{"compound": "Y2Mo2O7", "space_group": "I4_1/a", "system": "transition: Curie", "method": "HSE06 fit to orders, Monte Carlo", "Curie temperature TC from exchange parameters fitted to HSE06 energies of magnetic configurations [K]": 66}